Calculated properties

At the r2SCAN level, orthorhombic Au₅Pd₂Mg in Pbam, orthorhombic shows a hull distance of 0.0 meV/atom, a cohesive energy of 3.70 eV per atom, an electronic density of states at the Fermi level N(EF) of 0.22 per eV per atom, a bare Sommerfeld coefficient of 4.24 mJ/(mol K²), a mass per unit volume of 15.21 g cm⁻³ and a ΔEf with SOC of -0.322 eV per atom. At the r²SCAN+rVV10 level, monoclinic GeSi₂Se₆ in C2/c, monoclinic shows a vibrational entropy at 50 K of 50.4 J/(mol K), a vibrational entropy at 100 K of 123.3 J/(mol K), a vibrational entropy at 200 K of 234.0 J/(mol K), a vibrational entropy at 298 K of 311.4 J/(mol K), a vibrational entropy at 600 K of 459.9 J/(mol K) and a vibrational entropy at 1000 K of 572.4 J/(mol K). At the r2SCAN level, monoclinic Hf₈C₃N₄ in C2/m, monoclinic shows a hull distance of 25 meV/atom, a cohesive energy of 7.70 eV per atom, an electronic density of states at the Fermi level N(EF) of 0.18 per eV per atom, a bare Sommerfeld coefficient of 6.3 mJ/(mol K²), a mass per unit volume of 13.2 g cm⁻³ and a ΔEf with SOC of -1.501 eV per atom. According to PBEsol+DMFT, orthorhombic BaCoO₃ (barium cobaltite) in Cmcm, orthorhombic has a γel of 66.50 mJ/(mol K²).